Measurements on (H3O)NaH3IO6 (R3) find a density of 3.22 g/cm³ (hexagonal, 298 K). r2SCAN+rVV10 predicts that (H3O)NaH3IO6 [R3] has a D_calc of 3.25 g cm⁻³, a decomposition energy ΔEd (compound minus competing phases) of 37 meV per atom and a cohesive energy Ec of 3.38 eV per atom.

r2SCAN predicts that Tl2CoF4 [I4/mmm] has an atomic volume of 16.8 Å³ per atom.

r2SCAN+rVV10 predicts that Ba(BH4)Br [R3m] (remark: without LO-TO splitting) has a highest optical phonon frequency at Γ of 2393 1/cm.

a learned potential (on structures that it relaxed and DFT didn't) predicts that Li3SbO4 [P2/c] (ion: Li, by: vacancy, directions: 1) has a MLIP migration energy for vacancy-mediated Li diffusion along the most favorable pathway of 0.37 eV.

r2SCAN+rVV10 gives V2(PO4)N [Fdd2] a net magnetization of 0.00 Bohr magnetons per atom.

r2SCAN predicts that CsSnClBr2 [Pmmm] (remark: doubtful) has an electron effective mass of 0.98 m_e.

r2SCAN+rVV10 gives KTiCl3 [Pnma] (anion: Cl) a reaction energy for hydrolysis to HCl of -1.87 eV per H₂O.

r2SCAN gives Rb3AcF6 [P21/c] a net magnetization of 0.00 Bohr magnetons per atom.

PET-OMat-S (machine-learned potential) predicts that RuNiSi2 [P4/mmm] has a lowest zone-centre optic mode frequency (negative when imaginary) of 108.3 1/cm.

LDA gives CaZnSi2 [Cmcm] a formation energy per atom of -0.38 eV per atom.

r2SCAN+rVV10 gives RbBiMgNiO6 [P312] a D_calc of 4.97 g cm⁻³, a decomposition energy ΔEd (compound minus competing phases) of 60 meV per atom and a cohesive energy Ec of 4.24 eV per atom.

PET-OMAD-S (machine-learned potential) predicts that ordered ZnSe0.5Te0.5 [P-4m2] has a GH of 25.34 GPa, an E_VRH of 65.92 GPa, a second-order elastic constant C11 of 98.26 GPa, a second-order elastic constant C12 of 24.35 GPa, a second-order elastic constant C13 of 43.66 GPa and a second-order elastic constant C33 of 76.49 GPa.